| formula | system | method | computed band gap [eV] |
|---|---|---|---|
| gahnite (zinc aluminate) | external pressure of 3 GPa | DFT-PBEsol | 4.1 |